amorphous Hf0.8Mg0.2O1.31N0.33 on GaN | r2SCAN with hybrid band edges (remark: a learned potential made the glass) | hole injection barrier: 0.222 eV
Re(0001) on top of ZrO$_{2}$(111) (baddeleyite structure) | r2SCAN+rVV10 with HSE06 band edges | Φ$_{Bn}$: 1.49 eV